## MgZnO2 [P-4m2]
PET-MAD-S 1.6 (machine-learned potential) results
wavenumber of the lowest-lying optical phonon at the Brillouin zone centre (negative if imaginary): 188.4 1/cm

## Si2 Ti1 V1 [P4/mmm, tetragonal]
LDA results
wavenumber of the lowest-lying optical phonon at the Brillouin zone centre (negative if imaginary): 115.2 1/cm

## InGa7Se8 [P3m1]
MACE-MPA-0+D3(BJ) (machine-learned potential) results
wavenumber of the lowest-lying optical phonon at the Brillouin zone centre (negative if imaginary): 14.42 1/cm

## Hf1 N4 Nb2 Ta1 [P$\bar{6}$m2, hexagonal]
r2SCAN results
wavenumber of the lowest-lying optical phonon at the Brillouin zone centre (negative if imaginary): 83.02 1/cm